[PBEsol+SOC] LaRhCo2 (space group R-3m) (remark: another spin order may be lower): net magnetisation = 2.17 μB per formula unit
[v2-sregTM] Ag2AlTi (space group P4/mmm) (remark: another spin order may be lower): net magnetic moment = 1.02 μB/formula unit
[r2SCAN+rVV10] NiPdSb6 (space group C2/m): total spin moment per formula unit = 0.00 μB
[DFT-r2SCAN] IrNb5 (space group Cmmm): net magnetisation = 0.00 μB per formula unit